First-principles data

compound; symmetry; functional; formation energy [eV/atom]; experiment
SnF2; C2/c; HSE06+D3; -2.29; SnF2 (monoclinic, C2/c): formation enthalpy = -649 kJ/mol